r2SCAN+rVV10 run on MnCs2Se2 [P2/m] finished: volume of the unit cell = 2106 Å³, number of formula units Z = 10
r2SCAN0 run on chalcopyrite AlCuSe2 finished: conventional cell volume (Z = 4) = 345.6 Å³, volume per atom = 21.60 Å³